First-principles data

Crystal, Space group, Method, Remark, Magnetic moment [μB per formula unit]
Sc2Ni4ZnGe3, #115, r2SCAN meta-GGA, -, 0.00
Li9Mg2CoO3, #164, TM, another spin order may be lower, 1.37
sphene (calcium titanium silicate), #15, r2SCAN+rVV10, -, 0.00
Ag2SiP2, #122, HSE06 hybrid DFT, -, 0.00
PbCaFeBiO6, #216, DFT (PBEsol), another spin order may be lower, 2.89
Ba2Tc3O8, #65, PBE0, -, 0.00
LiMnC2O6, R-3, r2SCAN meta-GGA, another spin order may be lower, 4.0
MnPt3O6, Cmmm, PBEsol+U, not the ground state, 5.00
Co2WMoO8, #3, DFT (PBEsol), another spin order may be lower, 6.0
SrAgNbO4, #74, r2SCAN meta-GGA, -, 0.00
In12Sn5Te12, #217, DFT (PBEsol), -, 0.00
K2MnBAsO6, #4, r2SCAN+U, -, 0.00
LiCa3PtO6, #167, r2SCAN meta-GGA, -, 1.00
Fe5Co6Pt, #47, RPBE, another spin order may be lower, 23.39
Sb2O5, C2/c, r2SCAN meta-GGA, -, 0.00
MnFe2Ni9, #65, DFT-LDA, another spin order may be lower, 14.10
Os2Si, C2/m, r2SCAN meta-GGA, -, 0.00
LaMn7O12, #12, r2SCAN+U, -, 28.0
Ba2SrOs3O12, R-3m, r2SCAN meta-GGA, -, 0.00
C15 LaRu2, -, optB86b-vdW, -, 0.00
Sr2UCoO6, #225, r2SCAN meta-GGA, another spin order may be lower, 3.0
RbEuCl3, Pnma, DFT (PBE), -, 7.0
BeGeAs2, I-42d, r2SCAN meta-GGA, -, 0.00
Mn3Pd3AsP2, #189, DFT (PBE), another spin order may be lower, 11.15
K2Tl8Se5, #1, r2SCAN+rVV10, -, 0.00
RbCoPd4, #65, r2SCAN meta-GGA, -, 0.00
Ru7Co, #229, DFT (PBE), another spin order may be lower, 4.64
TaSbO5, #9, r2SCAN meta-GGA, -, 0.00
TiAs2S5, #5, vdW-DF-cx, -, 0.00
ReO2, I4/mcm, DFT (PBE), -, 0.00
Nb4MoO13, #25, r2SCAN meta-GGA, -, 0.00
CaCu6Ge2, P4/mmm, DFT (PBEsol), -, 0.00